Within r2SCAN meta-GGA, TlPO4 in Cmcm (at 300 K) is found to have a lattice thermal conductivity (a) of 4.0 W/(m K), a lattice thermal conductivity (b) of 2.1 W/(m K) and a lattice thermal conductivity (c) of 3.0 W/(m K).
tetragonal Al1 Bi1 O6 Sr2 (100) in I4/m, #87 (film thickness 8.3 Å) was studied in r2SCAN meta-GGA, where its surface energy equals 1.27 J/m².
Within r2SCAN meta-GGA, trigonal Ba3 Nb2 O9 Sr1 (01-11) in P-3m1, #164 (outermost layer BaO, subsurface Ba, from the bulk band edges) is found to have a surface electron affinity of 0.34 eV.
cubic K2 O6 Pu1 Y1 in Fm-3m, #225 was studied in r2SCAN+U, where its electrons per atom (filled shells, Pu 5f) equals 4.7, its band centre from the valence band top (filled shells, Pu 5f) equals -1.74 eV, its electrons per atom (filled shells, O 2p) equals 4.7 and its band centre from the valence band top (filled shells, O 2p) equals -1.69 eV.
tetragonal Ag1 Mo1 Pd6 in P4/mmm, #123 was studied in r2SCAN meta-GGA, where its formation energy equals -0.08 eV per atom.
Within GGA-PBEsol, CaTiB4 in P6/mmm is found to have a formation energy of -0.65 eV per atom.
orthorhombic Al1 Co2 O4 in Imma, #74 (calculated at 600 K) was studied in r2SCAN+U, where its frequency below which heat is carried in 100 nm grains (50%) equals 133 cm-1 and its frequency below which heat is carried in 100 nm grains (90%) equals 347 cm-1.
hexagonal B2 Co3 Hf1 in P6/mmm, #191 was studied in r2SCAN meta-GGA, where its shear modulus equals 176 GPa and its Young's modulus equals 434 GPa.